Task: estimate the HSE12s result for FrRbSe4 in C2/m, #12 (remark: doubtful: it relaxed to a cell whose proportions differ from the given one's by over 8%).
Answer: volume of the unit cell 429.2 Å³ and number of formula units Z 2

Q: What does DFT (r2SCAN) give for Ce2Ir3Al9 in Cmcm?
A: The cell volume V is 949.8 Å³ and the number of formula units Z is 4.

Q: What does DFT (r2SCAN) give for HgO4Y2 in P-3m1, #164?
A: The unit cell volume (7 atoms) is 111.0 Å³ and the volume per atom is 15.85 Å³.

Q: What does DFT (PBEsol) give for BaCa2O2Se2Sr in P3m1, #156?
A: The cell volume (8 atoms) is 203.5 Å³.

Task: estimate the DFT (r2SCAN) result for AuIn3Rh2Y3 in P-62m, #189.
Answer: volume of the unit cell (9 atoms) 195.6 Å³

Q: What does vdW-DF2 give for Al4Fe3Ru in P4/mmm, #123?
A: The cell volume V is 102.8 Å³ and the number of formula units Z is 1.

Task: estimate the PET-OMat-S (machine-learned potential) result for Ca2CdSr in P4mm, #99.
Answer: unit-cell volume (4 atoms) 152.5 Å³

Task: estimate the DFT (PBEsol) result for ordered Sn0.25Ge0.125Si0.625 in P-42m, #111.
Answer: volume of the conventional unit cell (8 atoms) 188.9 Å³